Computed values

Mn2Co5Ir13 (Cm)
functional: r2SCAN meta-GGA
unit-cell volume (40 atoms): 538.4 Å³

Li2O4Se (P21/c)
functional: DFT (PBEsol)
unit cell volume: 364.6 Å³
number of atoms in the cell: 28

Ni-Pd-Pt compound NiPdPt2 (P4/mmm)
functional: r2SCAN meta-GGA
cell volume V: 56.52 Å³
number of atoms in the cell: 4

cobalt aluminum germanide Co2AlGe2 (P-3m1)
functional: HSE06 hybrid DFT
volume of the conventional unit cell: 65.05 Å³
number of formula units Z: 1